Within r2SCAN+rVV10 shifted to the HSE06 gap, As2SeS2 (#166) is found to have a refractive index at long wavelengths of 4.78, an electronic permittivity of 22.8, a refractive index at 589 nm of 6.01, a birefringence at long wavelengths of 0.524, a birefringence at 589 nm of 0.633 and an onset of direct absorption at 1 per μm of 1.35 eV. In the lab, As2SeS2 (amorphous) shows a refractive index of 2.55 (at 1550 nm).
BaN (C2/m) was studied in r2SCAN+rVV10 shifted to the HSE06 gap, where its refractive index at long wavelengths equals 2.84, its electronic permittivity equals 8.09, its refractive index at 589 nm equals 3.16, its birefringence at long wavelengths equals 0.282, its birefringence at 589 nm equals 0.597 and its onset of direct absorption at 1 per μm equals 1.32 eV.
Sn3S2Br2 (#12) was studied in r2SCAN+rVV10 shifted to the HSE06 gap, where its refractive index at long wavelengths equals 2.93, its electronic permittivity equals 8.58, its refractive index at 589 nm equals 3.55, its birefringence at long wavelengths equals 0.186, its birefringence at 589 nm equals 0.529 and its onset of direct absorption at 1 per μm equals 1.82 eV.
Within r2SCAN+rVV10 shifted to the HSE06 gap, Ag2HgSeCl2 (#36) is found to have a refractive index at long wavelengths of 2.30, an electronic permittivity of 5.29, a refractive index at 589 nm of 2.44, a birefringence at long wavelengths of 0.101, a birefringence at 589 nm of 0.125 and an onset of direct absorption at 1 per μm of 2.67 eV.
PbVOBr4 (#5) was studied in r2SCAN+U+rVV10 shifted to the HSE06 gap, where its refractive index at long wavelengths equals 2.29, its electronic permittivity equals 5.22, its refractive index at 589 nm equals 2.40, its birefringence at long wavelengths equals 0.103, its birefringence at 589 nm equals 0.128 and its onset of direct absorption at 1 per μm equals 2.93 eV.
Within r2SCAN+U+rVV10 shifted to the HSE06 gap, TlAgFeCl5 (#15) is found to have a refractive index at long wavelengths of 2.00, an electronic permittivity of 3.99, a refractive index at 589 nm of 2.16, a birefringence at long wavelengths of 0.064, a birefringence at 589 nm of 0.870 and an onset of direct absorption at 1 per μm of 1.94 eV.
Within r2SCAN shifted to the HSE06 gap, CaAl12O19 (#194) is found to have a refractive index at long wavelengths of 1.71, an electronic permittivity of 2.94, a refractive index at 589 nm of 1.73, a birefringence at long wavelengths of 0.007, a birefringence at 589 nm of 0.007 and a Abbe number of 77. In the lab, it shows a refractive index of 1.7 (single crystal, approximate, 1-2% Nd).
SrAsO3 (P1) was studied in r2SCAN shifted to the HSE06 gap, where its refractive index at long wavelengths equals 1.74, its electronic permittivity equals 3.03, its refractive index at 589 nm equals 1.77, its birefringence at long wavelengths equals 0.053, its birefringence at 589 nm equals 0.057 and its Abbe number equals 39.
Within r2SCAN shifted to the HSE06 gap, Rb3NaAg2H6 (#164) is found to have a refractive index at long wavelengths of 1.77, an electronic permittivity of 3.12, a refractive index at 589 nm of 1.84, a birefringence at long wavelengths of 0.040, a birefringence at 589 nm of 0.050 and a Abbe number of 13.
Within r2SCAN+rVV10 shifted to the HSE06 gap, KNbS4 (#15) is found to have a refractive index at long wavelengths of 2.59, an electronic permittivity of 6.71, a refractive index at 589 nm of 2.92, a birefringence at long wavelengths of 0.348, a birefringence at 589 nm of 0.827 and an onset of direct absorption at 1 per μm of 1.65 eV.
Within r2SCAN shifted to the HSE06 gap, Pr4NS3Cl3 (P63mc) is found to have a refractive index at long wavelengths of 2.30, an electronic permittivity of 5.27, a refractive index at 589 nm of 2.40, a birefringence at long wavelengths of 0.047, a birefringence at 589 nm of 0.059 and a Abbe number of 18.
KMnAsCl6 (#149) was studied in r2SCAN+U+rVV10 shifted to the HSE06 gap, where its refractive index at long wavelengths equals 1.91, its electronic permittivity equals 3.66, its refractive index at 589 nm equals 1.98, its birefringence at long wavelengths equals 0.039, its birefringence at 589 nm equals 0.049 and its Abbe number equals 18.
(NH4)2FeF5·H2O (#60) was studied in r2SCAN+U+rVV10 shifted to the HSE06 gap, where its refractive index at long wavelengths equals 1.45, its electronic permittivity equals 2.11, its refractive index at 589 nm equals 1.47, its birefringence at long wavelengths equals 0.036, its birefringence at 589 nm equals 0.038 and its Abbe number equals 57.
Within r2SCAN shifted to the HSE06 gap, Rb3AlF6 (#12) is found to have a refractive index at long wavelengths of 1.42, an electronic permittivity of 2.00, a refractive index at 589 nm of 1.42, a birefringence at long wavelengths of 0.001, a birefringence at 589 nm of 0.001 and a Abbe number of 110.
ZnPuCl6 (P-31m) was studied in r2SCAN+rVV10 shifted to the HSE06 gap, where its refractive index at long wavelengths equals 1.86, its electronic permittivity equals 3.46, its refractive index at 589 nm equals 1.91, its birefringence at long wavelengths equals 0.147, its birefringence at 589 nm equals 0.178 and its onset of direct absorption at 1 per μm equals 2.71 eV.
K2Np3TiO12 (#166) was studied in r2SCAN shifted to the HSE06 gap, where its refractive index at long wavelengths equals 2.06, its electronic permittivity equals 4.26, its refractive index at 589 nm equals 2.15, its birefringence at long wavelengths equals 0.022, its birefringence at 589 nm equals 0.013 and its Abbe number equals 18.
BiGa2S4 (P4/nnc) was studied in r2SCAN shifted to the HSE06 gap, where its refractive index at long wavelengths equals 2.58, its electronic permittivity equals 6.65, its refractive index at 589 nm equals 2.78, its birefringence at long wavelengths equals 0.016, its birefringence at 589 nm equals 0.009 and its Abbe number equals 9.9.
Within r2SCAN+rVV10 shifted to the HSE06 gap, C21H15FO2 (P21) is found to have a refractive index at long wavelengths of 1.80, an electronic permittivity of 3.24, a refractive index at 589 nm of 1.85, a birefringence at long wavelengths of 0.138, a birefringence at 589 nm of 0.161 and a Abbe number of 19.
Na2NiRh2S6 (#12) was studied in r2SCAN shifted to the HSE06 gap, where its refractive index at long wavelengths equals 3.29, its electronic permittivity equals 10.8, its refractive index at 589 nm equals 3.62, its birefringence at long wavelengths equals 0.861, its birefringence at 589 nm equals 2.310 and its onset of direct absorption at 1 per μm equals 1.56 eV.
NaFeW2O8 (#13) was studied in r2SCAN+U shifted to the HSE06 gap, where its refractive index at long wavelengths equals 2.14, its electronic permittivity equals 4.59, its refractive index at 589 nm equals 2.22, its birefringence at long wavelengths equals 0.077, its birefringence at 589 nm equals 0.093 and its Abbe number equals 21.
augelite Al2(PO4)(OH)3 was studied in r2SCAN shifted to the HSE06 gap, where its refractive index at long wavelengths equals 1.55, its electronic permittivity equals 2.41, its refractive index at 589 nm equals 1.56, its birefringence at long wavelengths equals 0.020, its birefringence at 589 nm equals 0.020 and its Abbe number equals 93. Experimentally, it has a refractive index of 1.576 (augelite, at 589 nm, single listed value) and a size of the birefringence of 0.017 (augelite).
Tl2PdCr2S6 (#12) was studied in r2SCAN shifted to the HSE06 gap, where its refractive index at long wavelengths equals 3.53, its electronic permittivity equals 12.5, its refractive index at 589 nm equals 3.31, its birefringence at long wavelengths equals 0.338, its birefringence at 589 nm equals 1.079 and its onset of direct absorption at 1 per μm equals 1.07 eV.
Within r2SCAN shifted to the HSE06 gap, TmVO4 (I41/a) is found to have a refractive index at long wavelengths of 2.18, an electronic permittivity of 4.77, a refractive index at 589 nm of 2.25, a birefringence at long wavelengths of 0.130, a birefringence at 589 nm of 0.145 and a Abbe number of 24.
Within r2SCAN+rVV10 shifted to the HSE06 gap, Fr2USe3 (#63) is found to have a refractive index at long wavelengths of 2.01, an electronic permittivity of 4.05, a refractive index at 589 nm of 2.09, a birefringence at long wavelengths of 0.092, a birefringence at 589 nm of 0.123 and an onset of direct absorption at 1 per μm of 2.83 eV.
Within r2SCAN+rVV10 shifted to the HSE06 gap, C20H14F2N2 (P21/c) is found to have a refractive index at long wavelengths of 2.02, an electronic permittivity of 4.08, a refractive index at 589 nm of 2.37, a birefringence at long wavelengths of 0.957, a birefringence at 589 nm of 1.649 and an onset of direct absorption at 1 per μm of 2.50 eV.
Tm5Ru2O12 (#12) was studied in r2SCAN shifted to the HSE06 gap, where its refractive index at long wavelengths equals 2.25, its electronic permittivity equals 5.08, its refractive index at 589 nm equals 2.45, its birefringence at long wavelengths equals 0.250, its birefringence at 589 nm equals 0.502 and its onset of direct absorption at 1 per μm equals 2.47 eV.
CeNpN2Te (#107) was studied in r2SCAN shifted to the HSE06 gap, where its refractive index at long wavelengths equals 3.57, its electronic permittivity equals 12.7, its refractive index at 589 nm equals 3.40, its birefringence at long wavelengths equals 0.356, its birefringence at 589 nm equals 0.317 and its onset of direct absorption at 1 per μm equals 1.39 eV.
Within r2SCAN+rVV10 shifted to the HSE06 gap, GaSBr (#29) is found to have a refractive index at long wavelengths of 2.11, an electronic permittivity of 4.47, a refractive index at 589 nm of 2.19, a birefringence at long wavelengths of 0.035, a birefringence at 589 nm of 0.043 and a Abbe number of 20.
Within r2SCAN shifted to the HSE06 gap, RbLiOsO4 (#82) is found to have a refractive index at long wavelengths of 1.83, an electronic permittivity of 3.34, a refractive index at 589 nm of 1.93, a birefringence at long wavelengths of 0.225, a birefringence at 589 nm of 0.257 and an onset of direct absorption at 1 per μm of 2.58 eV.
Within r2SCAN+rVV10 shifted to the HSE06 gap, C5H10N2O2 (P21/c) is found to have a refractive index at long wavelengths of 1.58, an electronic permittivity of 2.50, a refractive index at 589 nm of 1.60, a birefringence at long wavelengths of 0.156, a birefringence at 589 nm of 0.168 and a Abbe number of 53.
Within r2SCAN shifted to the HSE06 gap, Cs4Np3Si4O17 (C2/m) is found to have a refractive index at long wavelengths of 2.16, an electronic permittivity of 4.67, a refractive index at 589 nm of 1.84, a birefringence at long wavelengths of 0.976, a birefringence at 589 nm of 0.148 and an onset of direct absorption at 1 per μm of 0.92 eV.
Within r2SCAN+U shifted to the HSE06 gap, K3Ra2UO6 (C2/m) is found to have a refractive index at long wavelengths of 1.84, an electronic permittivity of 3.37, a refractive index at 589 nm of 1.87, a birefringence at long wavelengths of 0.055, a birefringence at 589 nm of 0.062 and a Abbe number of 32.